DFT results

## Ba2SrAg3O6 (P4/mmm)
r²SCAN results
minimum Ag–O interatomic distance: 2.01 Å
minimum Sr–O interatomic distance: 2.63 Å
minimum Ba–O interatomic distance: 2.89 Å

## HfTi3Sb2 (Pmc21)
r²SCAN results
minimum Ti–Sb interatomic distance: 2.71 Å
minimum Hf–Sb interatomic distance: 2.88 Å

## V4As3 (C2/m)
r²SCAN results
minimum V–As interatomic distance: 2.49 Å

## CuScTe2 (P-421m)
r2SCAN+rVV10 results
minimum Cu–Te interatomic distance: 2.69 Å
minimum Sc–Te interatomic distance: 2.81 Å

## Rb3LaPm2O6 (C2/m)
r²SCAN results
minimum Pm–O interatomic distance: 2.40 Å
minimum La–O interatomic distance: 2.46 Å
minimum Rb–O interatomic distance: 2.93 Å

## SrPdAl5 (P4/mmm)
r²SCAN results
minimum Pd–Al interatomic distance: 2.59 Å
shortest Al–Al bond length: 2.74 Å
minimum Sr–Al interatomic distance: 3.08 Å

## PdSb4 (P21/c)
r2SCAN+rVV10 results
minimum Pd–Sb interatomic distance: 2.71 Å

## Pt3Al5Si (C2/c)
r²SCAN results
minimum Pt–Si interatomic distance: 2.50 Å
minimum Pt–Al interatomic distance: 2.52 Å

## Ni15Zn4Ga (P4/mmm)
r²SCAN results
minimum Ni–Ga interatomic distance: 2.50 Å
shortest Ni–Ni bond length: 2.50 Å
minimum Ni–Zn interatomic distance: 2.50 Å

## Zr5BiAs2 (I4/mcm)
r²SCAN results
minimum Zr–As interatomic distance: 2.74 Å
minimum Zr–Bi interatomic distance: 3.05 Å

## C12H10CdCl2N2O6 (P21/c)
r2SCAN+rVV10 results
minimum H–O interatomic distance: 0.98 Å
minimum H–C interatomic distance: 1.08 Å
minimum C–O interatomic distance: 1.24 Å
minimum N–C interatomic distance: 1.33 Å
shortest C–C bond length: 1.39 Å
minimum C–Cl interatomic distance: 1.73 Å

## sulfuric acid monohydrate (P21/c)
r2SCAN+rVV10 results
minimum H–O interatomic distance: 1.00 Å
minimum S–O interatomic distance: 1.45 Å

## Cs2Sn2O3 (I213)
r2SCAN+rVV10 results
minimum Sn–O interatomic distance: 2.05 Å
minimum Cs–O interatomic distance: 3.16 Å

## Pt5GaAl2 (Pbam)
r²SCAN results
minimum Pt–Ga interatomic distance: 2.55 Å
minimum Pt–Al interatomic distance: 2.60 Å

## Tl2DyHoSe4 (P2/m)
r2SCAN+rVV10 results
minimum Ho–Se interatomic distance: 2.85 Å
minimum Dy–Se interatomic distance: 2.86 Å
minimum Tl–Se interatomic distance: 3.28 Å

## Fe3Pt5 (C2/c)
r²SCAN results
minimum Fe–Pt interatomic distance: 2.62 Å